DFT results

At the r²SCAN with HSE06 band edges level, Mn on Zr's site in ZrP2O7 (Pnnm) (in the growth that favours it most) (remark: further charges may be stable; The perfect crystal gains by a distortion that a defect or a carrier set off in another calculation, so it is probably unstable at 0 K, and these numbers are for the undistorted form) shows an E_f(q = +3, EF = E_VBM) of 2.16 eV, an E_f(q = +1, EF = E_VBM) of 1.64 eV, an E_f(q = 0, EF = E_VBM) of 1.55 eV, an E_f(q = -1, EF = E_VBM) of 3.84 eV and an E_f(q = -2, EF = E_VBM) of 7.34 eV.

According to r²SCAN + SOC, Fe8TiY3 (#160) has a MAE of 0.0028 meV per magnetic atom and a μ₀M_spin of 0.84 T.

According to r2SCAN, CrB-type scandium monosilicide has a mass density of 3.36 g/cm3, an energy above the lowest-energy combination of other phases of -78 meV/atom, an E_coh of 5.21 eV atom⁻¹ and a total DOS at the Fermi energy of 0.49 per eV per atom. As measured, ScSi (Cmcm) has a density of 3.36 g/cm³ (CrB type).

According to r2SCAN, Au2CuTi (#59) has a reflectance dip wavelength of 490 nm and a reflectance at the dip minimum of 44 %.

At the r2SCAN level, cesium bromate (#160) shows an elastic stiffness constant C11 of 39.8 GPa, an elastic stiffness constant C12 of 13.1 GPa, an elastic stiffness constant C13 of 11.6 GPa, an elastic stiffness constant C33 of 27.9 GPa, an elastic stiffness constant C44 of 11.4 GPa and an elastic stiffness constant C14 of -3.3 GPa.

At the LDA level, the monoclinic sodium antimony disulfide (001) surface (#15) (slab thickness = 11.3 Å) (remark: doubtful: it includes the strain energy of another functional's geometry) shows a surface energy σ of 0.3 J/m².

According to CHGNet 0.3.0 (machine-learned potential), BaO8SnV2 (#164) (at the lattice parameters of BaTiV2O8) has an elastic stiffness coefficient c11 of 96.57 GPa, an elastic stiffness coefficient c12 of 60.49 GPa, an elastic stiffness coefficient c13 of 35.35 GPa, an elastic stiffness coefficient c33 of 73.37 GPa and an elastic stiffness coefficient c44 of 0.53 GPa.

According to r²SCAN with HSE06 band edges, the point defect Cl(O) in double perovskite calcium orthotellurate (reduced coordinates (0.26, 0.73, 0.43), position 4e) has a FWHM at room temperature of the luminescence from hole capture by a centre of charge 0 of 0.79 eV.

According to r2SCAN, Li2CeSnS4 (P2/m) has a ħω_p of 2.11 eV, a root-mean-square Fermi velocity of 1.96 ×10⁵ m/s, a figure of merit ρ0λ of 33.9 ×10⁻¹⁶ Ω m², an ωp,min of 1.67 eV, a maximum Drude plasma frequency of 2.53 eV and a ρλ product along the best axis of 25.5 ×10⁻¹⁶ Ω m².

According to r²SCAN with HSE06's shift, Al3.7Te30.2O66 glass (remark: a learned potential made the glass) has a calculated optical band gap Eg from the Tauc plot of 3.539 eV and an index of refraction (n) for 633 nm light of 2.120.

According to r2SCAN, Nb3RuTa4 (#123) has an elastic stiffness constant C11 of 308 GPa, an elastic stiffness constant C12 of 171 GPa, an elastic stiffness constant C13 of 157 GPa, an elastic stiffness constant C33 of 297 GPa, an elastic stiffness constant C44 of 62.0 GPa and an elastic stiffness constant C66 of 63.8 GPa.

At the r²SCAN+rVV10 level, the F2O6P2Ti (0001) surface (#164) (outermost layer F, subsurface P) shows a cleavage energy of 18.9 meV Å⁻² and a directionally averaged tensile surface stress of 0.2 N/m.

At the r2SCAN level, NbPt8V2 (#12) shows a mean Nb Bader volume of 11.5 Å^3, a mean V Bader volume of 9.2 Å^3 and a mean Pt Bader volume of 17.0 Å^3.

According to r2SCAN, CaAs (P63/mmc) (started as NiAs type) has a N(E) within ~0.2 eV of EF of 0.751 states/eV per atom, a Fermi velocity averaged over the Fermi surface of 4.703 10⁵ m/s and a relative energy E_rel (reference: P-62m structure) of 337.9 meV/atom.

At the r²SCAN+rVV10 with HSE06 band edges level, F-43m InP(100) on Fm-3m PbS(100) shows a barrier height for holes going from InP to PbS of -0.237 eV.

At the r²SCAN shifted to the HSE06 gap + SOC level, BiZnO2Cl (P21/m) shows a direct absorption onset at α = 1 μm⁻¹ of 4.70 eV, a calculated E_onset − Eg of 0.40 eV, a direct absorption onset at α = 10 μm⁻¹ of 4.79 eV, a coefficient of direct absorption for 589 nm light of 0.00 per μm and a maximum theoretical PV efficiency for a 0.5-micrometer-thick absorber (direct absorption only) of 0.0 %.

According to r2SCAN, Sc3Cu8 (C2/m) has a color coordinate L* of 76, a redness (a*) of 2, a CIE 1976 b* coordinate of 5 and a CIE 1976 a,b chroma of 6.

According to r²SCAN with HSE06 band edges, the point defect Mg(Al) in BABF (#190) has a no. of unpaired electrons for defect charge +1 of 2, a no. of unpaired electrons for defect charge 0 of 1 and a no. of unpaired electrons for defect charge -1 of 0.00.

According to r2SCAN, O6PtSnSr2 (#14) has a K/G of 2.37, a longitudinal wave velocity of 5.90 km s⁻¹, a vt of 3.06 km s⁻¹, an average sound velocity of 3.43 km s⁻¹, a Debye temperature TD of 436 K and a glass limit of κ_lat of 1.2 W/m-K.

According to r2SCAN, Ba2Ir3MnO12 (#166) has a mean Mn spin moment together with the spin it induces in its surroundings of 2.01 μ_B.

According to optB86b-vdW, Pd2Si2Sr (#129) (remark: doubtful: it includes the strain energy of another functional's geometry) has a formation enthalpy of -0.7 eV atom⁻¹.

At the HSE06 level, the AgCsO (110) surface (#139) (outermost layer 2 Cs, subsurface AgO2, from the bulk band edges) shows a conduction band minimum below the vacuum level of 1.0 eV.

At the r²SCAN+rVV10 level, AlGaN2(010) (Pmc2_1) [wurtzite (10-10)] on a SnO2(110) (P4_2/mnm) substrate shows a W_sep of 1.41 J/m², a minimum distance across the interface d_min of 1.83 angstrom and an interface dipole Δ of -1.06 eV.

At the r2SCAN level, Au5Be10Rh7 (#166) shows a mass density of 11.34 g/cm3, an energy above the lowest-energy combination of other phases of 74 meV/atom, an E_coh of 4.69 eV atom⁻¹ and a total DOS at the Fermi energy of 0.36 per eV per atom.